Computed values

TaW2MoS8 in P-6m2; PBE+D3(BJ); conventional cell volume: 212.4 Å³; number of atoms in the cell: 12
Heusler Co2VSi; DFT (PBE); unit-cell volume: 182.6 Å³; number of formula units Z: 4; volume per atom: 11.41 Å³
Hf2ZrO in Cc; HSE06 hybrid DFT; unit cell volume: 279.2 Å³; number of atoms in the cell: 16
TaNb3C4 in Pm-3m; DFT (PBE); cell volume: 90.10 Å³; number of formula units Z: 1
ZrSnO3 in R-3; r2SCANh; volume of the conventional unit cell (hexagonal axes, Z = 6): 546.0 Å³
TiFeAl in Pnma; r2SCAN meta-GGA; cell volume V (12 atoms): 175.1 Å³
antifluorite K2Te; PET-MAD-S 1.6 (machine-learned potential); volume of the unit cell (12 atoms): 542.1 Å³
WRu8 in I4/mmm; DFT (PBEsol); cell volume V (18 atoms): 245.5 Å³
Co9PtNi2 in P4/mmm; DFT (PBEsol); cell volume: 130.0 Å³; number of atoms in the cell: 12; volume per atom: 10.83 Å³
NiVTe2 in P-3m1; r2SCAN meta-GGA; volume of the conventional unit cell: 84.88 Å³; number of atoms in the cell: 4; volume per atom: 21.22 Å³
Zr3Nb2C5 in I4/mmm; PET-MAD-S 1.6 (machine-learned potential); conventional cell volume: 245.2 Å³; number of formula units Z: 2
Ni2PdInSn2 in Imma; HISS; unit cell volume (Z = 4): 429.2 Å³
SrCu2O2 in I4_1/amd; PBEsol+U; unit cell volume: 287.7 Å³; number of atoms in the cell: 20; volume per atom: 14.38 Å³
ordered Ta0.75Nb0.25C in P4/mmm; PET-OMAD-S (machine-learned potential); volume of the unit cell: 87.70 Å³; number of atoms in the cell: 8
Li7Zn5Sc3S13 in P3m1; r2SCAN meta-GGA; volume of the unit cell (28 atoms): 504.0 Å³
AsTeSe3 in P21/m; r2SCAN+rVV10; unit-cell volume: 271.1 Å³; number of atoms in the cell: 10; volume per atom: 27.11 Å³
TiAuIn2 in P4/mmm; SevenNet-0 (machine-learned potential); conventional cell volume: 79.50 Å³; number of atoms in the cell: 4
AcPtH2 in R-3m; r2SCAN meta-GGA; unit cell volume (hexagonal axes): 206.6 Å³; number of formula units Z: 3; volume per atom: 17.22 Å³
Cs2PbBr6 in Fm-3m; r2SCAN meta-GGA; unit cell volume: 1354 Å³; number of formula units Z: 4
Sn3GeSi2N8 in Imm2; PET-OMAD-S (machine-learned potential); unit-cell volume: 307.6 Å³; number of formula units Z: 2
ordered WSe0.75Te1.25 in Pm; r2SCAN+D3(BJ); cell volume (12 atoms): 289.4 Å³; volume per atom: 24.12 Å³
bromellite (BeO); HSE06 hybrid DFT; volume of the unit cell: 27.24 Å³; number of atoms in the cell: 4
TiTaNbC3 in P3m1; DFT (PBEsol); unit cell volume (Z = 1): 63.84 Å³
CoB in Cmcm; r2SCAN meta-GGA; unit cell volume (Z = 4): 61.08 Å³
SrCa2F6 in P-3m1; DFT (PBEsol); volume of the unit cell (Z = 1): 127.4 Å³; volume per atom: 14.15 Å³
SnTiCl6 in Fm-3m; DFT-LDA; unit cell volume (Z = 4): 1033 Å³; volume per atom: 32.29 Å³
CsCl-type LuIr; r2SCAN meta-GGA; unit cell volume (Z = 1): 37.50 Å³
ordered Mg0.5Hg0.5PbP2 in I-4; DFT (PBEsol); volume of the unit cell: 421.6 Å³; number of atoms in the cell: 16; volume per atom: 26.35 Å³
La2NiInO6 in P-1; r2SCAN+U; unit cell volume (Z = 4): 512.8 Å³; volume per atom: 12.82 Å³
CaRh2GaSi in P4/nmm; DFT (PBEsol); unit cell volume (10 atoms): 168.6 Å³
W3PtS6Se2 in P3m1; r2SCAN+rVV10; unit-cell volume: 231.0 Å³; number of atoms in the cell: 12; volume per atom: 19.25 Å³
Sr2Ca2Pt2Pd in R3m; HSE06 hybrid DFT; volume of the unit cell (hexagonal axes, Z = 3): 560.8 Å³; volume per atom: 26.71 Å³